Gd2PtSb2 (space group P6_3mc, hexagonal) by r2SCAN -> unit cell volume 260.3 Å³, number of atoms in the cell 10, volume per atom 26.03 Å³
Fr2K2OBrCl (space group I4mm) by PBEsol -> unit cell volume 484.8 Å³, number of formula units Z 2, volume per atom 34.63 Å³
Ru2N (space group P6_3/mmc, hexagonal) by TM -> conventional cell volume (Z = 2) 66.04 Å³
GaBAsSb (space group R3m) by LDA -> unit cell volume (hexagonal axes) 228.8 Å³, number of atoms in the cell 12
defect chalcopyrite HgGa2Te4 (space group I-4, tetragonal) by r2SCAN -> unit cell volume (14 atoms) 457.9 Å³, volume per atom 32.71 Å³
Rb2CaH4 (space group I4/mmm) by PBEsol -> volume of the conventional unit cell (Z = 2) 287.3 Å³, volume per atom 20.52 Å³
Ge (space group Cmcm, orthorhombic) by GFN1-xTB (tight binding) -> conventional cell volume (24 atoms) 623.4 Å³, volume per atom 25.98 Å³
BaLa2Te3 (space group Immm, orthorhombic) by r2SCAN+rVV10 -> unit-cell volume (Z = 2) 434.6 Å³
cubic GaAs by r2SCAN -> unit-cell volume 182.0 Å³, number of formula units Z 4
CoNiPt (space group Imm2) by r2SCAN -> unit-cell volume 74.40 Å³, number of formula units Z 2
BaCdO2 (space group P4/mmm, tetragonal) by PBE -> unit cell volume 73.41 Å³, number of atoms in the cell 4, volume per atom 18.35 Å³
Li4Si2SeS5 (space group P1) by SevenNet-l3i5 (machine-learned potential) -> unit cell volume 248.3 Å³, number of atoms in the cell 12